| Formula | Symmetry | Functional | Theoretical band gap [eV] |
|---|---|---|---|
| aluminium monotelluride | P-6m2 | r2SCAN+rVV10 | 1.2 |
| N6NpTh3 | R-3 | r2SCAN | 1.8 |
| CuNi2S2Te4 | Cm | PBEsol+DMFT | 0.0 |
| B2La3N3Pt2 | I4/mmm | r2SCAN | 0.0 |
| O8SnTaTi2 | Cmmm | HSE06 | 1.2 |
| FrBiMnCl6 | P312 | HSE06 | 4.8 |
| cubic perovskite CsEuF3 | - | HSE06 | 1.8 |
| BCF4NO3 | Cm | HSE06 | 4.5 |
| N8Sc4Ta2Ti | C2/m | r2SCAN | 0.0 |
| BiGeInO5 | C2/c | HSE06 | 4.0 |
| zinc fluorotitanate | Fm-3m | HSE06 | 6.7 |
| Y2Se3 | Pnma | HSE06 | 1.1 |